Pt₂HfIn (space group Fm-3m, no. 225), H in an interstitial position (Hᵢ) | DFT-PBEsol | E_b of one added H atom -0.09 eV | change in cell volume induced by one extra hydrogen atom 0.7 Å3 | change in total magnetization of the cell upon insertion of one H atom 0.00 Bohr magnetons
MgPSeS2 (space group C2/m), Cl on S's site | hybrid DFT (HSE06) | ε(1+/0) − E_v 1.57 eV | E_c − ε(1+/0) 1.88 eV | ε(0/1-) − E_v 1.71 eV | E_c − ε(0/1-) 1.74 eV
LaSe₂S (space group Cmcm, no. 63) | r²SCAN+rVV10 | DOS at the Fermi level 0.17 per eV per atom
HfS₃ (space group P2₁/m, no. 11), N-for-S substitution (NS), reduced coordinates (0.62, 0.25, 0.83), position 2e | hybrid DFT (HSE06) | ε(1+/0) − E_v 0.17 eV | E_c − ε(1+/0) 1.80 eV | ε(0/1-) − E_v 1.25 eV | E_c − ε(0/1-) 0.72 eV